Simulation summary

r²SCAN predicts that SnHf2N4 (space group #74) has a unit-cell volume (Z = 4) of 371.3 Å³.
GGA-PBE predicts that CoIr (space group P4/mmm) has a unit-cell volume (Z = 1) of 25.23 Å³.
vdW-DF-cx predicts that PbCl2-type BaI2 has a unit-cell volume of 486.5 Å³, a number of formula units Z of 4 and a volume per atom of 40.54 Å³.
r²SCAN predicts that Pb2Hf5C4 (space group #164) has a unit-cell volume (11 atoms) of 186.6 Å³.
r²SCAN gives Sr2Cs3H7 (space group #139) a unit-cell volume (Z = 2) of 598.1 Å³.
r²SCAN predicts that SrCaF4 (space group R-3m) has a unit-cell volume (hexagonal axes) of 532.4 Å³ and a number of formula units Z of 6.
r²SCAN gives Li2BaTiO4 (space group I-42m) a unit-cell volume (16 atoms) of 212.6 Å³ and a volume per atom of 13.29 Å³.
r²SCAN gives PbBaO2 (space group #43) a unit-cell volume (32 atoms) of 641.0 Å³ and a volume per atom of 20.03 Å³.
DFT-LDA predicts that PtAuAg2 (space group P-6m2) has a unit-cell volume (4 atoms) of 63.12 Å³.
r2SCAN+rVV10 gives VAg3O4 (space group #15) a unit-cell volume of 450.6 Å³ and a number of atoms in the cell of 32.
RPBE+D3 predicts that InGaSeTe (space group R3m) has a unit-cell volume (hexagonal axes) of 368.4 Å³ and a number of formula units Z of 3.
GGA-PBEsol predicts that Ta2LiKO6 (space group #25) has a unit-cell volume of 125.4 Å³ and a number of formula units Z of 1.
r²SCAN predicts that Zr2TaNi4Si4 (space group Imm2) has a unit-cell volume of 302.6 Å³ and a number of formula units Z of 2.
rev-vdW-DF2 predicts that Ga5Mg (space group #155) has a unit-cell volume (hexagonal axes, 18 atoms) of 338.2 Å³ and a volume per atom of 18.79 Å³.
HSE gives Cr7V (space group #65) a unit-cell volume (16 atoms) of 180.7 Å³.
r²SCAN predicts that Ga2NP (space group P-4m2) has a unit-cell volume (Z = 2) of 123.0 Å³ and a volume per atom of 15.37 Å³.